When tetragonal TaGeAs (P4/nmm, No. 129) is calculated with r²SCAN, the density of states at the Fermi energy including spin-orbit interaction is 0.28 per eV per atom.
When orthorhombic AuLaCa2 (Cmcm, No. 63) is calculated with r²SCAN, the density of states at the Fermi energy including spin-orbit interaction is 1.00 per eV per atom.
We ran r2SCAN+rVV10 on monoclinic Am2OI3 (C2/m, No. 12) and found that its density of states at the Fermi energy including spin-orbit interaction is 0.77 per eV per atom.
When orthorhombic Pd2IrY3 (Cmmm, No. 65) is calculated with r²SCAN, the density of states at the Fermi energy including spin-orbit interaction is 0.53 per eV per atom.
When CeTh5S6 (C2/m) is calculated with r²SCAN, the density of states at the Fermi energy including spin-orbit interaction is 0.67 per eV per atom.
We ran r²SCAN on trigonal Ga2PtPd3La2 (P3m1, No. 156) and found that its density of states at the Fermi energy including spin-orbit interaction is 0.48 per eV per atom.
We ran r²SCAN on tetragonal AuPd3Sr2Ge4 (P-4m2, No. 115) and found that its density of states at the Fermi energy including spin-orbit interaction is 0.43 per eV per atom.
We ran r²SCAN on Sc4PtAg3 (P4/mmm) and found that its density of states at the Fermi energy including spin-orbit interaction is 0.66 per eV per atom.
When Ti2Te3 (R-3c) is calculated with r2SCAN+rVV10, the density of states at the Fermi energy including spin-orbit interaction is 0.42 per eV per atom.
We ran r²SCAN on tetragonal AuIrSc2 (P4/mmm, No. 123) and found that its density of states at the Fermi energy including spin-orbit interaction is 0.43 per eV per atom.
When tetragonal Pt5VMg4 (P4/mmm, No. 123) is calculated with r²SCAN, the density of states at the Fermi energy including spin-orbit interaction is 0.34 per eV per atom and the cohesive energy with SOC is 4.52 eV per atom.
When YbRh (Pm-3m) is calculated with r²SCAN, the density of states at the Fermi energy including spin-orbit interaction is 2.03 per eV per atom.